Within r2SCAN's bands with HSE06's correction to the gap (without spin-orbit coupling), CaGa2N2 (R-3m) (temperature: 300, carriers: holes, doping: 18) is found to have a theoretical energy gap Eg of the underlying band structure of 2.36 eV.